First-principles data

r2SCAN gives Al4AuSc5(110) [P4/mmm] (7.1-Å-thick slab) an electron work function of 4.0 eV. r2SCAN predicts that Co5Ti3B2(110) [P4/mbm] (TiCo2 termination above B) has an electron work function of 4.2 eV. r2SCAN+rVV10 predicts that the (100) surface of Sc4SbTe3 [I4/mmm] has an electron work function of 3.3 eV. PBEsol gives the (11-20) surface of La2CoSi [R3m] (4.0 Å film) an electron work function of 3.2 eV. r2SCAN gives the (11-1) surface of AgGeSiP3 [Cm] (ending in AgGeSi over P) an electron work function of 4.2 eV. r2SCAN predicts that Ni2In-type NiMnGe(0001) (a half layer of Mn termination above NiGe) has an electron work function of 3.8 eV. vdW-DF2 gives GaAgMg2Ba(100) [I4mm] (9.3-Å-thick slab) an electron work function of 3.5 eV. r2SCAN predicts that CoZrC(10-10) [P-62m] (15.4-Å-thick slab) has an electron work function of 3.3 eV.